RbPO3 (space group #14) by r2SCAN -> avg. Bader vol. (Rb) 27.0 Å3, avg. Bader vol. (P) 3.0 Å3, avg. Bader vol. (O) 17.7 Å3
Y2Pd4AlSn3 (space group #115) by r2SCAN -> formation energy -0.79 eV atom⁻¹